| formula | symmetry | system | method | remark | result | experiment |
|---|---|---|---|---|---|---|
| RhPd₂Sn₄ | C2/m | - | r2SCAN | - | main component V_zz of the EFG tensor at Rh 5.01 ×10²¹ V/m²; EFG asymmetry parameter η at the Rh site 0.35; main component V_zz of the EFG tensor at Pd 4.45 ×10²¹ V/m²; EFG asymmetry parameter η at the Pd site 0.87; modulus of the palladium nuclear quadrupole coupling e²Qq/h 71.0 MHz; maximum palladium nuclear quadrupole resonance (NQR) frequency 19.2 MHz | - |
| In₃IrO₆ | R3̄ | - | r2SCAN | - | volume 13 Å3/atom | - |
| CaHSCl | P6₃mc | keeping the SrHSCl lattice | HSE06+BSE | - | ground-state direct-exciton binding energy 1.229 eV; lowest bright exciton energy 4.400 eV; n_BSE(589 nm) 1.888 | - |
| Mg₃CdSe₄ | P4̄3m | - | HSE06 | - | calculated smallest direct gap 3.03 eV; calculated band-gap energy (incl. SOC) 2.90 eV | - |
| BaCa₂PuCl₈ | P2/m | - | r2SCAN+rVV10 | - | net magnetization 0.19 T | - |
| SnH₈ | I4̄m2 | external pressure of 1 GPa | evGW0@r2SCAN | - | calculated band gap 8.9 eV | - |
| La₂Sn₃Bi₃ | Pmmm | - | r2SCAN+rVV10 | - | interband ε_2 at 3 eV 14; interband ε_2 at 5 eV 6.0 | - |
| C10H16N4O2 | P-1 | - | r2SCAN+rVV10 shifted to the HSE06 gap | - | refractive index n (λ → ∞) 1.68; electronic contribution to the dielectric constant 2.84; refractive index n (λ = 589 nm) 1.71; long-wavelength refractive-index anisotropy 0.248; optical anisotropy Δn (589 nm) 0.277; constringence 37 | - |
| CO₂ | P4₂/mnm | - | r2SCAN | - | r2SCAN band gap without spin-orbit coupling 7.28 eV | - |
| MgSiO3 | C2/m | - | PET-MAD-S 1.6 (machine-learned potential) | - | lowest optical phonon frequency at Γ (imaginary shown as negative) 158.0 cm⁻¹; direction-averaged lattice contribution to the thermal conductivity at room temperature 25.74 W/(m·K); average lattice thermal conductivity of the isotopically pure crystal at room temperature 26.31 W/(m·K) | MgSiO3 (enstatite, Pbca): thermal conductivity = 4.34 W/(m K) (293 K) |
| pyrite CoS₂(100)/orthorhombic Cs₂S₃(010) interface | - | - | r2SCAN+rVV10 with HSE06 band edges | this method failed a lab check: a barrier's change between two metals on one substrate | electron Schottky barrier 1.68 eV; hole Schottky barrier 0.73 eV | - |
| MnPd₄In | C2/m | - | r2SCAN | - | net magnetic moment μ 0.0 μB/atom | - |
| Lu2ZrO5 | Cmcm | - | HSE06 | - | calculated band gap 5.8 eV | - |
| Pd₈TeSe₂ | C2/m | - | r2SCAN | - | unscreened Drude ħω_p 3.37 eV; minimum Drude plasma frequency over polarization directions 3.06 eV; energy of the lowest plasmon mode 14.16 eV; Q_LSP (−ε′/ε″) at 633 nm 0.19; opaque-surface solar absorptance α_sol 41 %; light transmittance τ_v of a 10 nm layer 29 % | - |
| G-phase Nb₆Co₁₆Ge₇ | - | - | r2SCAN | - | main component V_zz of the EFG tensor at Nb 1.62 ×10²¹ V/m²; EFG asymmetry parameter η at the Nb site 0.00; modulus of the niobium nuclear quadrupole coupling e²Qq/h 12.5 MHz; maximum niobium nuclear quadrupole resonance (NQR) frequency 2.09 MHz | - |
| epsilon′-Mg₅₄Ag₁₇ | - | - | r2SCAN | - | Ag 4d electron count per atom (filled states) 9.9; occupied Ag 4d band center relative to the Fermi level -5.50 eV | - |